{"formula": "BiMg2GaO6", "sg": "R3", "xc": "r²SCAN", "elastic stiffness constant C15 [GPa]": -13.7}